Computed values

Compound  Symmetry  System  Theory  Remark  Result
Ba-Sr-Ni compound Ba₂Sr₆Ni  Fm3̄m  -  r²SCAN  -  plasma energy ħω_p 1.81 eV; Fermi-surface rms average of v_F 2.95 ×10⁵ m/s; ρ_0 × λ 48.5 ×10⁻¹⁶ Ω m²; current spin polarization -8 %
NdMo₆Se₈ (neodymium molybdenum selenide)  R3̄  -  r²SCAN  -  mean imaginary dielectric constant ε₂ due to interband transitions at wavelengths of 800 to 2500 nm 3.8
Ag3InCu2Sn2  Amm2  -  HISS  doubtful: it relaxed to a cell whose proportions differ from the given one's by over 8%  average DOS within approximately ±0.2 eV of the Fermi level 0.214 states/eV per atom
leiteite zinc metaarsenite  -  V_As center, site 4e, (x, y, z) = (0.01, 0.73, 0.09), μ limit with the lowest defect E_form  r2SCAN+rVV10 with HSE06 band edges  -  defect formation energy at the valence band maximum (q = -1) 4.76 eV; defect formation energy at the valence band maximum (q = -3) 11.89 eV
Ba₅InBr₅ (barium indium bromide)  C2/m  -  r2SCAN+rVV10  -  total solar absorptance of an opaque surface 77 %; fraction of daylight transmitted by a 10-nm-thick film 71 %; hyperbolic spectral bandwidth Δ(ħω) 0.00 eV; mean imaginary dielectric constant ε₂ due to interband transitions at wavelengths of 800 to 2500 nm 7.4
Mg-Rh compound Mg₂Rh  I4/mmm  -  r²SCAN  -  maximum phonon wavenumber 336 cm⁻¹; average phonon frequency ⟨ω⟩ 210 cm⁻¹; Debye temperature θ_D from the average phonon frequency 403 K; largest gap in the vibrational density of states (VDOS) 18 cm⁻¹; zero-point energy (ZPE) 39.0 meV atom⁻¹; c_v at 298 K 0.449 J/(g K)
La5Ru2Pt  I4/mcm  -  r²SCAN  -  closest La–Ru contact distance 2.84 Å; closest La–Pt contact distance 3.30 Å
MnAs₄S₇  C2/m  -  r2SCAN+rVV10  -  band-gap shift per unit pressure -52.4 meV/GPa; calculated volumetric deformation potential of the energy gap 1.57 eV; calculated volume deformation potential of the minimum direct band gap 1.48 eV; d ln M/d ln V 0.06; bulk modulus B 30.0 GPa
Pd-Pt-Ag compound Pd₃Pt₄Ag₂  P3m1  -  r²SCAN  -  partial DOS of Pd 4d states at E_F per eV and Pd atom 1.20; partial DOS of Pt 5d states at E_F per eV and Pt atom 1.16; partial DOS of Ag 4d states at E_F per eV and Ag atom 0.050
Mg₃TeSe₂  Cc  V_Te center  DD-RSH-CAM  -  E(0/2+) - E_VBM 2.39 eV; E_CBM - E(0/2+) 1.65 eV; E(-/0) - E_VBM 3.63 eV; E_CBM - E(-/0) 0.41 eV
ScWSi (scandium tungsten silicide)  Pnma  -  r²SCAN  -  ε_2^inter(3 eV) 16; ε_2^inter(5 eV) 9.6
PdPtB (palladium platinum boride)  Fdd2  -  r²SCAN  -  density ρ 13.60 g/cm3; ΔE vs. competing phases 21 meV atom⁻¹; cohesive energy E_c 5.62 eV/atom; total density of states (TDOS) at E_F 0.28 per eV per atom